Computed values

Formula  Space group  System  Functional  Remark  Result
P21/c BaO2H2(011) on R-3m CuRhO2(10-14)  -  -  r2SCAN+rVV10 with HSE06 band edges  -  valence offset (film less substrate) -1.23 eV; conduction offset (film less substrate) 2.96 eV
non-crystalline SiO<sub>2</sub>-P<sub>2</sub>O<sub>5</sub> (molar ratio 86.4:13.6)  -  -  r2SCAN+rVV10  a learned potential made the glass  Cahill-Pohl minimum thermal conductivity at 300 K 1.0 W/(m K); Cahill-Pohl minimum thermal conductivity at high temperature 1.2 W/(m K); longitudinal speed of sound 5.57 km/s; transverse speed of sound 3.39 km/s
Zn<sub>5</sub>MgSiO<sub>8</sub>  No. 71  -  HSE06+BSE  -  reflectance at 589 nm 10.93 %; refractive index at 589 nm 1.988
TiSb<sub>2</sub>  No. 62  -  r2SCAN  -  mean Bader charge (Ti) 1.26 e; mean Bader charge (Sb) -0.63 e
Pt<sub>2</sub>PdNi  No. 166  -  r2SCAN  -  magnetic moment 0.5 μB/atom
C<sub>8</sub>H<sub>9</sub>NO<sub>6</sub>  No. 2  -  r2SCAN+rVV10  -  electron density of states mass 4.1 m_e; effective density of conduction states at 300 K 2e+20 per cm³; distance to the next conduction band 0.32 eV; hole mass 5.2 m_e; hole density of states mass 6.8 m_e; effective density of valence states at 300 K 4.5e+20 per cm³
Ga<sub>2</sub>RhZn<sub>3</sub>  No. 71  -  r2SCAN+rVV10  -  density of states within about 0.2 eV of the Fermi level 0.326 states/eV per atom
Pd3Si  Pnma  -  r2SCAN  -  percent change of axes for 1 percent of volume (a) 0.49; percent change of axes for 1 percent of volume (b) 0.24; percent change of axes for 1 percent of volume (c) 0.27
Si<sub>2</sub>CSn  No. 25  -  HSE06  doubtful: it includes the strain energy of another functional's geometry  formation energy 0.9 eV/atom
CuPd<sub>2</sub>Hf<sub>3</sub>  No. 123  -  r2SCAN  -  states at Fermi level with spin-orbit coupling 0.85 per eV per atom
Cu<sub>2</sub>IrY<sub>8</sub>  No. 12  -  r2SCAN  -  plasma frequency 1.83 eV; rms Fermi velocity 2.26 ×10⁵ m/s; resistivity times mean free path 35.0 ×10⁻¹⁶ Ω m²; lowest plasma frequency 1.75 eV; highest plasma frequency 1.93 eV; resistivity times mean free path along best axis 30.3 ×10⁻¹⁶ Ω m²
PrKS<sub>2</sub>  No. 166  -  an independent-particle absorption spectrum (r2SCAN+rVV10, shifted to HSE06's gap)  4f levels left out  theoretical height of the onset of absorption above the band gap 0.49 eV; birefringence at 589 nm 0.148; refractive index at 589 nm 2.28
TaTiFeO<sub>6</sub>  No. 102  -  HSE06  -  theoretical least direct gap 3.46 eV; theoretical band gap with spin-orbit coupling 3.43 eV
TiScSi  -  (001)-oriented film, about 7 Å thick (on the ordered crystal's own axes)  LDA  -  theoretical band gap 0.0 eV
non-crystalline SiO<sub>2</sub>-B<sub>2</sub>O<sub>3</sub>-La<sub>2</sub>O<sub>3</sub> (molar ratio 78:15.9:6.1)  -  -  r2SCAN+rVV10  a learned potential made the glass  electronic dielectric constant 2.34; static dielectric constant 5.22
Mg<sub>6</sub>Ba<sub>4</sub>F<sub>19</sub>  No. 197  -  r2SCAN  -  quadrupole coupling size (Mg) 1.22 MHz; highest NQR line (Mg) 0.360 MHz
NbLaNaKO<sub>5</sub>  No. 129  -  r2SCAN  -  shear modulus 38.0 GPa; Young's modulus 98.3 GPa; Poisson ratio 0.29; density 4.47 g/cm³; hydrostatic bulk modulus 77.7 GPa; universal anisotropy index 0.62
MnK<sub>2</sub>F<sub>6</sub>  No. 225  -  r2SCAN+U and HSE06  -  highest polar longitudinal frequency 691 cm-1
Cr<sub>3</sub>ScMg<sub>2</sub>Se<sub>8</sub>  No. 166  -  r2SCAN  -  shear modulus 26 GPa; Young's modulus 70 GPa
Nb<sub>2</sub>Se<sub>9</sub>  No. 2  oxygen dopant on a selenium site (O<sub>Se</sub>), site 2i at 0.46 0.3 0.64  r2SCAN+rVV10 with HSE06 band edges  -  unpaired electrons (charge +1) 1; unpaired electrons (charge 0) 0.00; unpaired electrons (charge -1) 1; unpaired electrons (charge -2) 0.00
WTbC<sub>2</sub>  No. 62  -  r2SCAN  -  bulk modulus 218 GPa
KLaTe<sub>2</sub> (01-12) [R-3m]/MoTe<sub>2</sub> (0001) [P6<sub>3</sub>/mmc], lattice match 2  -  -  r2SCAN+rVV10  -  work of separation 0.186 J/m²; shortest distance across 3.69 Å; interface dipole 0.00599 eV
non-crystalline C<sub>0.52</sub>H<sub>0.48</sub> (density 1.693 g/cm³)  -  -  r2SCAN+rVV10  a learned potential made the glass  Cahill-Pohl minimum thermal conductivity at 300 K 1.9 W/(m K); Cahill-Pohl minimum thermal conductivity at high temperature 2.8 W/(m K); longitudinal speed of sound 8.64 km/s; transverse speed of sound 4.69 km/s
Li2AuCd2  C2/m  -  r2SCAN  -  nearest neighbours (Li–Au) 2.78 Å; nearest neighbours (Au–Cd) 2.83 Å